DFT results

Calculations on ZrPtAl in P-62m with LDA (remark: doubtful: it includes the strain energy of another functional's geometry) yield a formation energy per atom of -1.08 eV per atom.
Calculations on HfZr2P in Cmcm with r2SCAN yield a ρλ product along the least favorable axis of 22.5 ×10⁻¹⁶ Ω m².
With r2SCAN with spin–orbit coupling, we obtain for CB electrons in GeTe2 in I-42d (remark: The undoped crystal's own electrons and holes change the coefficient by 10 μV/K or more up to 10¹⁹ per cm³ at 600 K and up to 10¹⁹ at 900 K, and the second set's often at heavier doping and lower temperature too. Those values hang on the gap, and on giving electrons and holes the same relaxation time. r2SCAN usually makes a gap too narrow. HSE06 gives these bands a gap of 0.61 eV) a Seebeck coefficient at 900 K and a carrier concentration of 1e+18 cm⁻³ of -44 μV/K, a Seebeck coefficient at 900 K and a carrier concentration of 1e+19 cm⁻³ of -125 μV/K, a Seebeck coefficient at 900 K and a carrier concentration of 1e+20 cm⁻³ of -193 μV/K and a Seebeck coefficient at 900 K and a carrier concentration of 1e+21 cm⁻³ of -80 μV/K.
With r2SCAN+rVV10, we obtain for bct In(110) on γ-Li3PO4(100) a closest atomic contact across the interface of 2.57 Å and a potential step due to the interface dipole of 0.78 eV.